DFT results

Compound, Symmetry, Theory, Remark, Result
Co₂Ni₂PdPt₅Cu₆, #1, EAM (force field), -, S-wave velocity of the polycrystalline material 1.927 km/s; θD from the mean sound velocity 276.4 K
Cs3Y3PuS8, R-3m, HSE06, -, calculated direct band gap 2.12 eV
Zr₂VTe₄, #12, r²SCAN, -, volume per atom 26.7 Å³/atom
Sr₄MnPdO₈, #65, HSE06, -, largest magnitude of the magnetisation integrated over one Mn-centred atomic sphere 2.58 μ_B
Mg3PuN4, P2/c, r²SCAN, -, energy above the convex hull 43 meV/atom; E_coh per atom 4.48 eV per atom; crystallographic density Dx 6.83 g/cm3; heat of formation with spin-orbit effects included -1.100 eV per atom
V₂IrGa, #71, r²SCAN, -, formation energy from the elements -0.45 eV per atom
Sr2NbN3, Cmc21, r²SCAN, -, C44 53.7 GPa; C55 46.7 GPa; C66 18.2 GPa
Sc5NS4, I4/m, r²SCAN, -, avg. Bader vol. (Sc) 10.5 Å³; avg. Bader vol. (N) 16.6 Å³; avg. Bader vol. (S) 24.0 Å³
CaLi₂SiTe₄, #121, PET-OMat-S (machine-learned potential), without LO-TO splitting, highest Γ-point phonon frequency 345 1/cm
La₂Pd₃Zn₆, #157, PBEsol, -, DOS near EF (about ±0.4 eV) 0.496 states/eV per atom
ZnCdSeTe, #156, GLLB-SC, -, calculated lowest direct band-gap energy E_dir 1.496 eV
C₄H₉NaO₇, #2, r2SCAN+rVV10, -, electron effective mass at 4° from [110] 2.0 m_0; electron effective mass at 2° from [11̄0] 4.0 m_0